When RbCu2UBr8 (rubidium copper uranium bromide) (P-1, triclinic) is calculated with r2SCAN+U, the theoretical band gap with spin-orbit coupling is 0.00 eV. We ran HISS on MgCdSi2P4 (I-4) (-1.2% biaxial strain in the (001) plane) and found that its theoretical band gap is 2.51 eV. When β-MgCl2 (P-3m1) (at 600 K) is calculated with r2SCAN+rVV10, the frequency below which heat is carried in 100 nm grains (50%) is 95 cm-1 and the frequency below which heat is carried in 100 nm grains (90%) is 182 cm-1. When the Se self-interstitial in Al4SnSe7 (aluminum tin selenide) (Pc, monoclinic) is calculated with HSE, the transition level above valence band (+2/0) is 0.72 eV, the transition level below conduction band (+2/0) is 2.49 eV, the transition level above valence band (0/-1) is 1.83 eV, the transition level below conduction band (0/-1) is 1.38 eV, the transition level above valence band (-1/-2) is 2.08 eV and the transition level below conduction band (-1/-2) is 1.13 eV.